B1 strontium oxide / r2SCAN / conventional cell volume (Z = 4): 138.1 Å³
KC₂O₃F₃ (No. 1) / r2SCAN / conventional cell volume (Z = 1): 127.7 Å³
W₃MoS₅Se₃ (No. 156) / rVV10 / conventional cell volume: 235.2 Å³ / number of atoms in the cell: 12
Ba₂Pt₃Cu (No. 166) / PBEsol / conventional cell volume (hexagonal axes): 362.3 Å³ / number of formula units Z: 3